Calculated properties

Formula  Theory  Remark  Inverse interfacial capacitance density at fixed ionic positions [m²/F]  Extra SiO₂-equivalent thickness with electronic screening only [Å]
orthorhombic Si2CN4(100)/fcc Rh(111)  r2SCAN+rVV10  an idealized interface; this method failed its lab check  -3.0  -1.0